Calculated properties

| formula | space group | theory | result |
|---|---|---|---|
| hcp Pb | P6_3/mmc, No. 194 | PBEsol | volume of the unit cell (2 atoms) 59.25 Å³ |
| La2 N3 Nb1 O3 Ti1 | Pm, No. 6 | HSE06 | volume of the unit cell (Z = 2) 254.6 Å³; volume per atom 12.73 Å³ |
| Ba1 Ge3 Mg4 | P4/mmm, No. 123 | r2SCAN+rVV10 | volume of the unit cell 185.6 Å³; number of formula units Z 1 |
| Ge1 Hf3 O8 | P-4m2, No. 115 | MACE-MPA-0 (machine-learned potential) | volume of the unit cell 132.8 Å³; number of atoms in the cell 12; volume per atom 11.07 Å³ |
| Cu3 Ru1 Sc4 | P4/mmm, No. 123 | r²SCAN | volume of the unit cell (8 atoms) 134.6 Å³ |
| Cd3 Ge2 Si2 Sr2 Zn1 | C2, No. 5 | SG4 | volume of the unit cell 433.6 Å³; number of atoms in the cell 20 |
| S8 Ti3 Zr1 | Cm, No. 8 | PBEsol | volume of the unit cell 486.6 Å³; number of formula units Z 2 |
| Co1 Fe3 | Cmmm, No. 65 | PBEsol | volume of the unit cell (Z = 2) 87.52 Å³; volume per atom 10.94 Å³ |
| Se10 Sn3 Ti1 Zr1 | Cm, No. 8 | PBE+D3(BJ) | volume of the unit cell (Z = 2) 733.5 Å³; volume per atom 24.45 Å³ |
| Ru1 Si1 V2 | F-43m, No. 216 | r²SCAN | volume of the unit cell 208.3 Å³; number of formula units Z 4 |
| K1 La1 O2 | P6_3/mmc, No. 194 | r2SCAN+D3(BJ)-ATM | volume of the unit cell 147.7 Å³; number of atoms in the cell 8 |
| Ag1 O4 Ru1 | I4_1/a, No. 88 | r²SCAN | volume of the unit cell 308.6 Å³; number of atoms in the cell 24 |
| Cd2 Cu9 Pr1 | P4/mbm, No. 127 | PBEsol | volume of the unit cell (24 atoms) 341.3 Å³ |
| VWSi4 | Cmmm | r²SCAN | volume of the unit cell 156.6 Å³; number of atoms in the cell 12 |
| B4 Ti1 | Immm, No. 71 | PBE | volume of the unit cell 85.90 Å³; number of formula units Z 2 |
| Bi2 Li1 O6 Os1 | P2_1/c, No. 14 | r²SCAN | volume of the unit cell (20 atoms) 248.2 Å³; volume per atom 12.41 Å³ |
| Ga5 Ge1 | Cmmm, No. 65 | PBEsol | volume of the unit cell 214.8 Å³; number of atoms in the cell 12; volume per atom 17.90 Å³ |
| Al1 Ga2 In2 P5 | R3m, No. 160 | MACE-MPA-0 (machine-learned potential) | volume of the unit cell (hexagonal axes) 694.3 Å³; number of formula units Z 3; volume per atom 23.14 Å³ |
| Br2 Cl4 Cs2 Ir1 | I4/mmm, No. 139 | MACE-MPA-0 (machine-learned potential) | volume of the unit cell 628.6 Å³; number of atoms in the cell 18 |
| Sr3V2Re2O12 | P4mm | r2SCAN+U | volume of the unit cell (19 atoms) 232.4 Å³; volume per atom 12.23 Å³ |
| K2 O4 Pd1 Pt1 | Amm2, No. 38 | r²SCAN | volume of the unit cell (Z = 2) 303.2 Å³ |
| Al4 Tb1 Th1 | P6/mmm, No. 191 | r²SCAN | volume of the unit cell 130.7 Å³; number of atoms in the cell 6 |
| C1 Sb1 Ti2 | P6_3/mmc, No. 194 | r²SCAN | volume of the unit cell 119.4 Å³; number of formula units Z 2 |
| Li4Pa3NpTe8 | R-3m | r2SCAN+rVV10 | volume of the unit cell (hexagonal axes) 1382 Å³; number of atoms in the cell 48; volume per atom 28.79 Å³ |